DFT results

Formula	Space group	System	Functional	Remark	Result
BeCu2PbSe4	Aem2	-	GGA-PBEsol	-	density of states within about 0.4 eV of the Fermi level 0.377 states/eV per atom; energy relative to the I-42m order 11.06 meV/atom
ordered Ga₀.₇₅Al₀.₂₅N	Cmc2₁	-	a calculation of effective masses (r²SCAN on HSE06's structure, without spin-orbit coupling)	-	electron mass in the lightest direction 0.23 mₑ; electron mass in the heaviest direction 0.24 mₑ; density-of-states mass of the electrons 0.23 mₑ; electrons' distance to the next band at their edge 2.35 eV; electrons' least distance to the next band, among the states near their edge 2.24 eV; distance from the electrons' edge to the other spin's 0.00 eV
Au₃HfTe₄	P4̄3m	-	r²SCAN+rVV10	-	colour CIELAB (L*) 66; colour CIELAB (a*) -4; colour CIELAB (b*) -1; colour CIELAB (C*) 4
Sc₃Ru₃GeAs₂	P6̄2m	-	r²SCAN	-	interband ε2 (3 eV) 20; interband ε2 (5 eV) 7.4
CrNiAs₂	Pnnm	-	r²SCAN	-	electrons per atom (filled shells, Cr 3d) 5.0; band centre from the Fermi level (filled shells, Cr 3d) -2.34 eV; electrons per atom (filled shells, Ni 3d) 8.8; band centre from the Fermi level (filled shells, Ni 3d) -2.24 eV; electrons per atom (filled shells, As 4s) 1.7; band centre from the Fermi level (filled shells, As 4s) -11.52 eV
Y3ScO6	Ia-3	interstitial H, in the growth that favours it most	r²SCAN with HSE06 band edges	further charges may be stable	formation energy with Fermi level in mid gap 0.64 eV
CdCoFeF₆	P4₂nm	-	r²SCAN+U	-	electrons per atom (filled shells, Cd 4d) 9.9; band centre from the valence band top (filled shells, Cd 4d) -7.69 eV; electrons per atom (filled shells, Co 3d) 7.1; band centre from the valence band top (filled shells, Co 3d) -3.42 eV; electrons per atom (filled shells, Fe 3d) 6.1; band centre from the valence band top (filled shells, Fe 3d) -3.28 eV
Rb₃NaAu₂Bi₂	Pm	-	r²SCAN shifted to the HSE06 gap+SOC	-	calculated onset above band gap 0.51 eV; onset of direct absorption at 10 per μm 1.67 eV; direct absorption at 589 nm 29 per μm; efficiency of an ideal solar cell 0.5 μm thick by direct absorption 18.0 %
SnCl2·2H2O	P21/c	119Sn Mössbauer spectrum	r²SCAN+rVV10	-	isomer shift against CaSnO3 or SnO2 (Sn) 3.71 mm/s; quadrupole splitting (Sn) 1.48 mm/s; field gradient Vzz (Sn) -17.5 ×10²¹ V/m²; field gradient's asymmetry (Sn) 0.36
ScNbSi₂	P2/c	-	r²SCAN	-	interband ε2 (0.5 eV) 75; interband ε2 (0.75 eV) 50; interband ε2 (1 eV) 35; interband ε2 (1.25 eV) 25; interband ε2 (1.5 eV) 21; interband ε2 (2 eV) 19
Au₉InSn₂	P1̄	-	r²SCAN	-	electrons per atom (filled shells, Sn 5s) 1.6; band centre from the Fermi level (filled shells, Sn 5s) -7.29 eV; electrons per atom (filled shells, Sn 5p) 2.7; band centre from the Fermi level (filled shells, Sn 5p) -3.79 eV
Pm-3m ScAl3(100) on Fd-3m C(100)	-	-	r²SCAN+rVV10	-	shortest distance across 2.00 Å
YAg3S3	R-3	electrons	HSE06+SOC	-	Seebeck coefficient at 600 K (doping 1e+18 per cm³) -491 μV/K; Seebeck coefficient at 600 K (doping 1e+19 per cm³) -300 μV/K; Seebeck coefficient at 600 K (doping 1e+20 per cm³) -156 μV/K; Seebeck coefficient at 600 K (doping 1e+21 per cm³) -99 μV/K
Mg₄Hf₃V₂N₉	C2/m	double counting: fixed, bands: pbesol, kelvin: 600	PBEsol+DMFT at 600 K with a fixed double counting, paramagnetic	-	paramagnet's gap by DMFT 0.0 eV; mass enhancement by DMFT 1.88; electronic heat capacity coefficient γ by DMFT, per formula unit 31.9 mJ/(mol K²); paramagnet's largest lasting local moment along one axis by DMFT 0.78 μB; largest instantaneous local moment along one axis by DMFT 1.84 μB
V–O-terminated diamond (111) interface	-	-	r²SCAN	-	interface energy -6.46 J/m²
C₁₃H₁₅ClMoO₃	P1̄	-	r²SCAN+rVV10	-	electrons per atom (filled shells, Mo 4d) 4.9; band centre from the valence band top (filled shells, Mo 4d) -2.47 eV; electrons per atom (filled shells, H 1s) 0.7; band centre from the valence band top (filled shells, H 1s) -5.06 eV; electrons per atom (filled shells, C 2p) 2.8; band centre from the valence band top (filled shells, C 2p) -5.18 eV